1. UTlRbO4 (I4mm): r²SCAN cell volume (14 atoms) 268.7 Å³
2. CuNd2Ge3 (Fmmm): r²SCAN cell volume 1024 Å³, number of atoms in the cell 48
3. Ni2CoRh (C2/m): SevenNet-l3i5 (machine-learned potential) cell volume 93.22 Å³, number of formula units Z 2, volume per atom 11.65 Å³
4. GaIn5Te3Se3 (Cm): PET-OMat-S+D3(BJ) (machine-learned potential) cell volume (Z = 2) 754.7 Å³
5. hexagonal gallium telluride (P6_3/mmc): HSE06+D3 cell volume 248.5 Å³, number of formula units Z 4
6. C6H4LiNO3 (C2/c): r²SCAN+rVV10 cell volume (Z = 8) 1204 Å³, volume per atom 10.03 Å³
7. Hg3BeS2Se2 (Fmm2): r²SCAN cell volume (Z = 4) 770.0 Å³
8. Bi4CaSrO8 (Cm): HSE06+D3 cell volume (28 atoms) 507.6 Å³
9. AlAgSSe (R3m): revPBE+D3(BJ) cell volume (hexagonal axes) 271.8 Å³, number of formula units Z 3, volume per atom 22.65 Å³
10. In2Ni (I4/mcm): r²SCAN cell volume 222.2 Å³, number of formula units Z 4, volume per atom 18.52 Å³
11. SnCoMg (P4/nmm): HSE06 (remark: doubtful) cell volume (6 atoms) 116.6 Å³, volume per atom 19.44 Å³
12. gallium monoxide (GaO) (Imm2): r²SCAN cell volume (Z = 4) 122.3 Å³, volume per atom 15.29 Å³
13. trigonal tellurium (P3_221): PBE+D3(BJ) cell volume (3 atoms) 96.11 Å³
14. AgKCsSb (Ama2): r²SCAN+rVV10 cell volume 601.6 Å³, number of atoms in the cell 16
15. Re2WS6 (P-6m2): LDA cell volume (9 atoms) 152.4 Å³, volume per atom 16.94 Å³
16. NbTl2OF5 (I4mm): r²SCAN+rVV10 cell volume 318.1 Å³, number of atoms in the cell 18